{"compound": "CsPo2Ti", "space_group": "C2/c, no. 15", "method": "r2SCAN+rVV10", "CBM effective mass [m_e]": 1.60}
{"compound": "AgCaF6", "space_group": "P-1, no. 2", "method": "r²SCAN", "CBM effective mass [m_e]": 8.20}
{"compound": "Ti2CN4", "space_group": "P-3m1", "method": "r²SCAN", "CBM effective mass [m_e]": 1.09}
{"compound": "NaO2Pr", "space_group": "I4_1/amd, no. 141", "method": "r²SCAN", "CBM effective mass [m_e]": 0.42}
{"compound": "K4N6O12Ru", "space_group": "R-3, no. 148", "method": "r²SCAN", "CBM effective mass [m_e]": 11.00}
{"compound": "Ba2H6NaTc", "space_group": "Fm-3m, no. 225", "method": "r²SCAN", "CBM effective mass [m_e]": 1.30}
{"compound": "AlBiMg2O6", "space_group": "R3, no. 146", "system": "+1.6% biaxial strain in the (0001) plane, other dimensions held", "method": "GGA-PBEsol", "CBM effective mass [m_e]": 0.36}
{"compound": "C6H4BrNO", "space_group": "P2_1, no. 4", "method": "rVV10", "remark": "doubtful", "CBM effective mass [m_e]": 2.80}
{"compound": "Cl3CsInRb", "space_group": "C2/m, no. 12", "method": "r2SCAN+rVV10", "CBM effective mass [m_e]": 0.85}
{"compound": "BaLaO6Pu", "space_group": "P-31c, no. 163", "method": "r²SCAN", "CBM effective mass [m_e]": 17.00}
{"compound": "C13H9ClF5N", "space_group": "Pc, no. 7", "method": "r2SCAN+rVV10", "CBM effective mass [m_e]": 1.90}
{"compound": "ordered SnS0.75Se0.25", "space_group": "Amm2, no. 38", "system": "at 1.5 GPa", "method": "rev-vdW-DF2", "remark": "doubtful: the gap is so narrow that the bands may be inverted", "CBM effective mass [m_e]": 0.18}
{"compound": "Cu2HPSe4", "space_group": "P1, no. 1", "system": "on the lattice of Cu2HPS4", "method": "GGA-PBEsol", "CBM effective mass [m_e]": 0.64}
{"compound": "PbCdSnS3", "space_group": "P3m1", "method": "GGA-PBEsol", "remark": "doubtful: two programs disagree under PBEsol", "CBM effective mass [m_e]": 0.26}
{"compound": "Ga3O14Si2TaZn3", "space_group": "P321, no. 150", "system": "on the lattice of Zn3Al3Si2TaO14", "method": "AK13", "CBM effective mass [m_e]": 0.44}
{"compound": "F8OV2", "space_group": "P2/c, no. 13", "method": "r2SCAN+rVV10", "CBM effective mass [m_e]": 13.00}